Calculated properties

KAuSe₂ (space group P4/mbm) by r²SCAN + SOC (remark: The undoped crystal's own electrons and holes change the coefficient by 10 μV/K or more up to 10¹⁹ per cm³ at 900 K, and the second set's often at heavier doping and lower temperature too. Those values, of which some even have their sign reversed, hang on the gap, and on giving electrons and holes the same relaxation time. r2SCAN usually makes a gap too narrow. HSE06 gives these bands a gap of 1.60 eV) → thermoelectric power of the undoped crystal parallel to the a axis at 600 K 605 μV K⁻¹, thermoelectric power of the undoped crystal parallel to the a axis at 900 K 479 μV K⁻¹, intrinsic c-axis thermopower at 600 K -938 μV K⁻¹, intrinsic c-axis thermopower at 900 K -652 μV K⁻¹
La₃SnO₆ (space group Cmc2₁) by r²SCAN + SOC (remark: The undoped crystal's own electrons and holes change the coefficient by 10 μV/K or more up to 10²⁰ per cm³ at 300 K, up to 10²⁰ at 600 K and up to 10²¹ at 900 K, and the second set's often at heavier doping and lower temperature too. Those values, of which some even have their sign reversed, hang on the overlap, and on giving electrons and holes the same relaxation time. r2SCAN can close a real gap. HSE06 gives these bands no gap) → intrinsic Seebeck coefficient at room temperature 0 μV K⁻¹, intrinsic Seebeck coefficient at 600 K 1 μV K⁻¹, intrinsic Seebeck coefficient at 900 K 1 μV K⁻¹
BaAl₂Si₂ (space group Pnma) by HSE06 + SOC → thermoelectric power of the undoped crystal parallel to the a axis at room temperature -11 μV K⁻¹, thermoelectric power of the undoped crystal parallel to the a axis at 600 K 9 μV K⁻¹, thermoelectric power of the undoped crystal parallel to the a axis at 900 K 40 μV K⁻¹, intrinsic b-axis thermopower at room temperature 11 μV K⁻¹, intrinsic b-axis thermopower at 600 K -20 μV K⁻¹, intrinsic b-axis thermopower at 900 K -45 μV K⁻¹
BaMg5Si3 (space group Cmcm) by r²SCAN + SOC (remark: The undoped crystal's own electrons and holes change the coefficient by 10 μV/K or more up to 10¹⁹ per cm³ at 300 K, up to 10²⁰ at 600 K and up to 10²⁰ at 900 K, and the second set's often at heavier doping and lower temperature too. Those values, of which some even have their sign reversed, hang on the overlap, and on giving electrons and holes the same relaxation time. r2SCAN can close a real gap. HSE06 gives these bands a gap of 0.07 eV) → intrinsic c-axis thermopower at room temperature -55 μV K⁻¹, intrinsic c-axis thermopower at 600 K -36 μV K⁻¹, intrinsic c-axis thermopower at 900 K -16 μV K⁻¹
IrSiS (space group P2₁/c) by r²SCAN + SOC (remark: The undoped crystal's own electrons and holes change the coefficient by 10 μV/K or more up to 10¹⁸ per cm³ at 900 K, and the second set's often at heavier doping and lower temperature too. Those values hang on the gap, and on giving electrons and holes the same relaxation time. r2SCAN usually makes a gap too narrow. HSE06 gives these bands a gap of 1.75 eV) → intrinsic Seebeck coefficient at 600 K 357 μV K⁻¹, intrinsic Seebeck coefficient at 900 K 229 μV K⁻¹
rucklidgeite (PbBi2Te4) (space group R-3m) by r²SCAN + SOC (remark: The undoped crystal's own electrons and holes change the coefficient by 10 μV/K or more up to 10¹⁹ per cm³ at 300 K, up to 10²⁰ at 600 K and up to 10²⁰ at 900 K, and the second set's often at heavier doping and lower temperature too. Those values hang on the gap, and on giving electrons and holes the same relaxation time. r2SCAN usually makes a gap too narrow. HSE06 gives these bands a gap of 0.11 eV) → thermoelectric power of the undoped crystal parallel to the a axis at 600 K 26 μV K⁻¹, thermoelectric power of the undoped crystal parallel to the a axis at 900 K 20 μV K⁻¹, intrinsic c-axis thermopower at room temperature 320 μV K⁻¹, intrinsic c-axis thermopower at 600 K 290 μV K⁻¹, intrinsic c-axis thermopower at 900 K 227 μV K⁻¹
Sr4Bi2S (space group Cmce) by HSE06 + SOC → thermoelectric power of the undoped crystal parallel to the a axis at room temperature -500 μV K⁻¹, thermoelectric power of the undoped crystal parallel to the a axis at 600 K -329 μV K⁻¹, thermoelectric power of the undoped crystal parallel to the a axis at 900 K -240 μV K⁻¹, intrinsic b-axis thermopower at room temperature -324 μV K⁻¹, intrinsic b-axis thermopower at 600 K -270 μV K⁻¹, intrinsic b-axis thermopower at 900 K -221 μV K⁻¹
Cu₂ZnSiSe₂S₂ (space group C2) by r²SCAN + SOC → intrinsic Seebeck coefficient at 900 K -484 μV K⁻¹
K₂AgAs (space group Cmcm) by r²SCAN + SOC → thermoelectric power of the undoped crystal parallel to the a axis at 900 K -750 μV K⁻¹, intrinsic b-axis thermopower at 900 K -480 μV K⁻¹, intrinsic c-axis thermopower at 900 K -773 μV K⁻¹
Sr₃InP₃ (space group Pnma) by r²SCAN + SOC (remark: The undoped crystal's own electrons and holes change the coefficient by 10 μV/K or more up to 10¹⁸ per cm³ at 900 K, and the second set's often at heavier doping and lower temperature too. Those values hang on the gap, and on giving electrons and holes the same relaxation time. r2SCAN usually makes a gap too narrow. HSE06 gives these bands a gap of 1.42 eV) → intrinsic Seebeck coefficient at 600 K -489 μV K⁻¹, intrinsic Seebeck coefficient at 900 K -440 μV K⁻¹
SrSn₃Te₄ (space group P4/mmm) by HSE06 + SOC → intrinsic Seebeck coefficient at room temperature 130 μV K⁻¹, intrinsic Seebeck coefficient at 600 K 110 μV K⁻¹, intrinsic Seebeck coefficient at 900 K 85 μV K⁻¹
Hg4BeSe5 (space group I-4) by r²SCAN + SOC (remark: The undoped crystal's own electrons and holes change the coefficient by 10 μV/K or more up to 10¹⁹ per cm³ at 300 K, up to 10¹⁹ at 600 K and up to 10²⁰ at 900 K, and the second set's often at heavier doping and lower temperature too. Those values, of which some even have their sign reversed, hang on the gap, and on giving electrons and holes the same relaxation time. r2SCAN usually makes a gap too narrow. HSE06 gives these bands a gap of 0.50 eV) → intrinsic Seebeck coefficient at room temperature -117 μV K⁻¹, intrinsic Seebeck coefficient at 600 K -92 μV K⁻¹, intrinsic Seebeck coefficient at 900 K -82 μV K⁻¹